ZrRuSn [P-62m] / DFT (r2SCAN) / unit-cell volume: 168.8 Å³ / number of atoms in the cell: 9
Pb2Sn2Se2TeS [Pmm2] / HISS / unit cell volume: 233.9 Å³ / number of atoms in the cell: 8 / volume per atom: 29.23 Å³
CaInN [P4/nmm] / optB88-vdW / unit cell volume: 111.8 Å³ / number of formula units Z: 2 / volume per atom: 18.63 Å³
Ge3Ni2PdTaTi2 [Amm2] / vdW-DF / unit cell volume (18 atoms): 278.0 Å³
Al3As4Ga [P-3m1] / DFT-PBEsol / unit cell volume: 146.1 Å³ / number of atoms in the cell: 8
MnTe (manganese telluride) [I-4m2] / CHGNet 0.3.0 (machine-learned potential) (remark: doubtful) / volume of the conventional unit cell: 130.5 Å³ / number of formula units Z: 2
As2Mg2Zn [P3m1] / hybrid DFT (HSE06) / cell volume V (5 atoms): 100.8 Å³
MgPb4Se2Te3 [I4mm] / DFT-PBEsol / unit-cell volume (20 atoms): 601.3 Å³
MgNb2RuSe6 [P2/m] / r2SCAN+rVV10 / conventional cell volume (80 atoms): 1586 Å³
AsCa2Na2P [P-4m2] / DFT (r2SCAN) / volume of the unit cell: 159.9 Å³ / number of atoms in the cell: 6
AgAlGaLiS4 [I-4] / hybrid DFT (HSE06) / unit cell volume (16 atoms): 331.7 Å³
Bi2Hf6Zn [P-62m] / DFT (r2SCAN) / cell volume (9 atoms): 196.6 Å³ / volume per atom: 21.85 Å³
Mg2Zn [C2/c] / DFT-PBE / cell volume: 235.3 Å³ / number of atoms in the cell: 12 / volume per atom: 19.61 Å³
rock salt thallium bromide [Fm-3m] / r2SCAN+rVV10 / unit cell volume (Z = 4): 287.8 Å³
InTi8 [I4/mmm] / DFT-PBEsol / unit cell volume (Z = 2): 307.9 Å³
Pb5SSe2Te2 [R3m] / DFT-PBEsol / volume of the unit cell (hexagonal axes): 891.2 Å³ / number of formula units Z: 3
Ru7Al [P-6m2] / GFN1-xTB (tight binding) / volume of the unit cell: 110.8 Å³ / number of formula units Z: 1
Pt2Sc3 [P-3m1] / DFT-PBEsol / unit cell volume: 99.27 Å³ / number of formula units Z: 1
NaCu3Te2 [R-3m] / hybrid DFT (HSE06) / volume of the unit cell (hexagonal axes, 18 atoms): 380.0 Å³
titanite-type CaO5Si2 / BEEF-vdW / conventional cell volume: 331.5 Å³ / number of formula units Z: 4
BiGa4P3 [Amm2] / GFN1-xTB (tight binding) / volume of the conventional unit cell (16 atoms): 414.6 Å³
epsilon-iron monosilicide [P2_13] / SevenNet-0 (machine-learned potential) / unit cell volume: 88.04 Å³ / number of formula units Z: 4 / volume per atom: 11.01 Å³
Ba2O6PoY [R-3] / DFT (r2SCAN) / unit cell volume (hexagonal axes, 30 atoms): 488.7 Å³
NaBiTi2O6 (sodium bismuth titanate) [R3] / DFT (r2SCAN) / cell volume V (hexagonal axes, 30 atoms): 352.5 Å³
Nb3S6Sc [P6_322] / DFT (r2SCAN) / conventional cell volume (Z = 2): 379.0 Å³
As2BaCu6 [P4/mmm] / DFT-PBEsol / conventional cell volume: 147.2 Å³ / number of formula units Z: 1
Mg7S8Zn [P3m1] / MACE-MPA-0 (machine-learned potential) / conventional cell volume: 364.8 Å³ / number of formula units Z: 1
LaTa2NbN6 [C2/m] / DFT (r2SCAN) / cell volume: 542.0 Å³ / number of formula units Z: 4 / volume per atom: 13.55 Å³
LiIn2CrF6 [Fm-3m] / r2SCAN+U / unit-cell volume (Z = 4): 550.4 Å³
Sr2NiRuO6 [I4/m] / r2SCAN+U / volume of the unit cell (Z = 2): 240.2 Å³ / volume per atom: 12.01 Å³
VBr3 (vanadium(III) bromide) [P-1] / r2SCAN+U+rVV10 / unit cell volume: 220.0 Å³ / number of formula units Z: 2
LaNi2PO [Cmcm] / hybrid DFT (HSE06) / unit cell volume (Z = 4): 272.5 Å³